DFT results

We ran PBEsol0 on lead telluride (PbTe) in P6₃/mmc and found that its unit cell volume (Z = 2) is 135.4 Å³. When Ti2Ta2Al5Ni in P4mm is calculated with PET-OMat-S (machine-learned potential), the conventional cell volume (10 atoms) is 156.0 Å³. When copper indium gallium oxide (CuInGaO₄) in R3m is calculated with DFT (PBE), the unit cell volume (hexagonal axes, Z = 3) is 252.6 Å³. We ran r2SCAN meta-GGA on barium lead iron oxide (BaPbFe₂O₅) in Imma and found that its cell volume V is 487.8 Å³ and its number of atoms in the cell is 36.